Calculated properties

NpKF<sub>6</sub> [Fm-3m]
functional: HSE06 hybrid DFT
theoretical E<sub>g</sub>^dir: 3.53 eV

lanthanum copper oxyselenide [P4/nmm]
functional: rev-vdW-DF2
enthalpy of formation: -2.11 eV/atom